{"formula": "orthorhombic Sn3LaBa", "sg": "Cmcm", "xc": "r2SCAN", "imaginary part of the interband dielectric function at 0.5 eV": 29, "imaginary part of the interband dielectric function at 0.75 eV": 32, "imaginary part of the interband dielectric function at 1 eV": 25, "imaginary part of the interband dielectric function at 1.25 eV": 21, "imaginary part of the interband dielectric function at 1.5 eV": 16, "imaginary part of the interband dielectric function at 2 eV": 15}
{"formula": "orthorhombic Al4RuY", "sg": "Pmma", "xc": "r2SCAN", "imaginary part of the interband dielectric function at 0.5 eV": 21, "imaginary part of the interband dielectric function at 0.75 eV": 18, "imaginary part of the interband dielectric function at 1 eV": 17, "imaginary part of the interband dielectric function at 1.25 eV": 21, "imaginary part of the interband dielectric function at 1.5 eV": 30, "imaginary part of the interband dielectric function at 2 eV": 24}
{"formula": "orthorhombic NbLaN2", "sg": "Pnma", "xc": "r2SCAN", "imaginary part of the interband dielectric function at 3 eV": 8.2, "imaginary part of the interband dielectric function at 5 eV": 7.1}
{"formula": "cubic CuCoZr2", "sg": "Fm-3m", "xc": "r2SCAN", "imaginary part of the interband dielectric function at 3 eV": 13, "imaginary part of the interband dielectric function at 5 eV": 9.9}
{"formula": "orthorhombic PtPdTi2", "sg": "Cmmm", "xc": "r2SCAN", "imaginary part of the interband dielectric function at 0.5 eV": 52, "imaginary part of the interband dielectric function at 0.75 eV": 38, "imaginary part of the interband dielectric function at 1 eV": 36, "imaginary part of the interband dielectric function at 1.25 eV": 33, "imaginary part of the interband dielectric function at 1.5 eV": 29, "imaginary part of the interband dielectric function at 2 eV": 18}
{"formula": "Mg2PtSn2", "sg": "P-1", "xc": "r2SCAN", "imaginary part of the interband dielectric function at 3 eV": 16, "imaginary part of the interband dielectric function at 5 eV": 6.2}
{"formula": "Pd3PtB2", "sg": "Pm", "xc": "r2SCAN", "imaginary part of the interband dielectric function at 0.5 eV": 16, "imaginary part of the interband dielectric function at 0.75 eV": 11, "imaginary part of the interband dielectric function at 1 eV": 9.9, "imaginary part of the interband dielectric function at 1.25 eV": 6.7, "imaginary part of the interband dielectric function at 1.5 eV": 8.5, "imaginary part of the interband dielectric function at 2 eV": 15}
{"formula": "Ni3Sn4", "sg": "R-3m", "xc": "r2SCAN", "imaginary part of the interband dielectric function at 0.5 eV": 48, "imaginary part of the interband dielectric function at 0.75 eV": 26, "imaginary part of the interband dielectric function at 1 eV": 25, "imaginary part of the interband dielectric function at 1.25 eV": 17, "imaginary part of the interband dielectric function at 1.5 eV": 19, "imaginary part of the interband dielectric function at 2 eV": 22}
{"formula": "orthorhombic Zn6Ni6La", "sg": "Immm", "xc": "r2SCAN", "imaginary part of the interband dielectric function at 3 eV": 12, "imaginary part of the interband dielectric function at 5 eV": 6.5}
{"formula": "Cu6GaGe", "sg": "P-6m2", "xc": "r2SCAN", "imaginary part of the interband dielectric function at 0.5 eV": 91, "imaginary part of the interband dielectric function at 0.75 eV": 41, "imaginary part of the interband dielectric function at 1 eV": 18, "imaginary part of the interband dielectric function at 1.25 eV": 9.4, "imaginary part of the interband dielectric function at 1.5 eV": 5.6, "imaginary part of the interband dielectric function at 2 eV": 16}
{"formula": "monoclinic ZnNiSr", "sg": "C2/m", "xc": "r2SCAN", "imaginary part of the interband dielectric function at 3 eV": 8.9, "imaginary part of the interband dielectric function at 5 eV": 2.9}
{"formula": "orthorhombic Au6NiMg5", "sg": "Immm", "xc": "r2SCAN", "imaginary part of the interband dielectric function at 3 eV": 6.1, "imaginary part of the interband dielectric function at 5 eV": 2.8}
{"formula": "Ba2Pt4AgIn3", "sg": "P-4m2", "xc": "r2SCAN", "imaginary part of the interband dielectric function at 0.5 eV": 66, "imaginary part of the interband dielectric function at 0.75 eV": 33, "imaginary part of the interband dielectric function at 1 eV": 38, "imaginary part of the interband dielectric function at 1.25 eV": 23, "imaginary part of the interband dielectric function at 1.5 eV": 19, "imaginary part of the interband dielectric function at 2 eV": 11}
{"formula": "Sc3FeC4", "sg": "Immm", "xc": "r2SCAN", "imaginary part of the interband dielectric function at 3 eV": 9.2, "imaginary part of the interband dielectric function at 5 eV": 8.0}
{"formula": "PrGa", "sg": "Cmcm", "xc": "r2SCAN", "imaginary part of the interband dielectric function at 3 eV": 11, "imaginary part of the interband dielectric function at 5 eV": 11}
{"formula": "tetragonal AuAgPd2", "sg": "P4/mmm", "xc": "r2SCAN", "imaginary part of the interband dielectric function at 3 eV": 11, "imaginary part of the interband dielectric function at 5 eV": 4.9}
{"formula": "hexagonal AuAg3Pt3", "sg": "P6_3/m", "xc": "r2SCAN", "imaginary part of the interband dielectric function at 3 eV": 11, "imaginary part of the interband dielectric function at 5 eV": 5.0}
{"formula": "tetragonal Ga2ZnFeBa", "sg": "P4/mmm", "xc": "r2SCAN", "imaginary part of the interband dielectric function at 3 eV": 15, "imaginary part of the interband dielectric function at 5 eV": 5.8}
{"formula": "orthorhombic Ir5Sc", "sg": "Cmmm", "xc": "r2SCAN", "imaginary part of the interband dielectric function at 0.5 eV": 96, "imaginary part of the interband dielectric function at 0.75 eV": 65, "imaginary part of the interband dielectric function at 1 eV": 55, "imaginary part of the interband dielectric function at 1.25 eV": 47, "imaginary part of the interband dielectric function at 1.5 eV": 42, "imaginary part of the interband dielectric function at 2 eV": 40}
{"formula": "hexagonal GdFr2F6", "sg": "P-62m", "xc": "r2SCAN", "imaginary part of the interband dielectric function at 0.5 eV": 7.0, "imaginary part of the interband dielectric function at 0.75 eV": 3.3, "imaginary part of the interband dielectric function at 1 eV": 1.4, "imaginary part of the interband dielectric function at 1.25 eV": 0.99, "imaginary part of the interband dielectric function at 1.5 eV": 0.17, "imaginary part of the interband dielectric function at 2 eV": 0.10}
{"formula": "BaPdSn2", "sg": "R-3m", "xc": "r2SCAN", "imaginary part of the interband dielectric function at 3 eV": 11, "imaginary part of the interband dielectric function at 5 eV": 5.8}
{"formula": "WMo2", "sg": "Fmmm", "xc": "r2SCAN", "imaginary part of the interband dielectric function at 0.5 eV": 25, "imaginary part of the interband dielectric function at 0.75 eV": 24, "imaginary part of the interband dielectric function at 1 eV": 22, "imaginary part of the interband dielectric function at 1.25 eV": 18, "imaginary part of the interband dielectric function at 1.5 eV": 20, "imaginary part of the interband dielectric function at 2 eV": 30}
{"formula": "HfZr2TiO", "sg": "P4/mmm", "xc": "r2SCAN", "imaginary part of the interband dielectric function at 3 eV": 13, "imaginary part of the interband dielectric function at 5 eV": 9.0}
{"formula": "monoclinic ScBiS2", "sg": "P2/c", "xc": "r2SCAN+rVV10", "imaginary part of the interband dielectric function at 3 eV": 11, "imaginary part of the interband dielectric function at 5 eV": 6.8}
{"formula": "cubic InAg4Ba", "sg": "F-43m", "xc": "r2SCAN", "imaginary part of the interband dielectric function at 3 eV": 6.8, "imaginary part of the interband dielectric function at 5 eV": 2.9}
{"formula": "La5NiZn2", "sg": "Pbam", "xc": "r2SCAN", "imaginary part of the interband dielectric function at 3 eV": 10, "imaginary part of the interband dielectric function at 5 eV": 4.9}
{"formula": "tetragonal Sn2Pd9Ca", "sg": "P4/mmm", "xc": "r2SCAN", "imaginary part of the interband dielectric function at 0.5 eV": 39, "imaginary part of the interband dielectric function at 0.75 eV": 41, "imaginary part of the interband dielectric function at 1 eV": 46, "imaginary part of the interband dielectric function at 1.25 eV": 50, "imaginary part of the interband dielectric function at 1.5 eV": 39, "imaginary part of the interband dielectric function at 2 eV": 24}
{"formula": "rhombohedral Ga6Zn8Ag", "sg": "R-3", "xc": "r2SCAN", "imaginary part of the interband dielectric function at 3 eV": 8.7, "imaginary part of the interband dielectric function at 5 eV": 2.0}
{"formula": "orthorhombic Pd6RhMg5", "sg": "Immm", "xc": "r2SCAN", "imaginary part of the interband dielectric function at 0.5 eV": 83, "imaginary part of the interband dielectric function at 0.75 eV": 46, "imaginary part of the interband dielectric function at 1 eV": 45, "imaginary part of the interband dielectric function at 1.25 eV": 42, "imaginary part of the interband dielectric function at 1.5 eV": 30, "imaginary part of the interband dielectric function at 2 eV": 19}
{"formula": "LaCo2B2", "sg": "I4/mmm", "xc": "r2SCAN", "imaginary part of the interband dielectric function at 0.5 eV": 19, "imaginary part of the interband dielectric function at 0.75 eV": 21, "imaginary part of the interband dielectric function at 1 eV": 26, "imaginary part of the interband dielectric function at 1.25 eV": 23, "imaginary part of the interband dielectric function at 1.5 eV": 19, "imaginary part of the interband dielectric function at 2 eV": 18}
{"formula": "tetragonal InCuAu2", "sg": "I-4m2", "xc": "r2SCAN", "imaginary part of the interband dielectric function at 0.5 eV": 53, "imaginary part of the interband dielectric function at 0.75 eV": 34, "imaginary part of the interband dielectric function at 1 eV": 41, "imaginary part of the interband dielectric function at 1.25 eV": 27, "imaginary part of the interband dielectric function at 1.5 eV": 18, "imaginary part of the interband dielectric function at 2 eV": 13}
{"formula": "tetragonal Pd5Hf4Ca", "sg": "P4/mmm", "xc": "r2SCAN", "imaginary part of the interband dielectric function at 3 eV": 5.1, "imaginary part of the interband dielectric function at 5 eV": 11}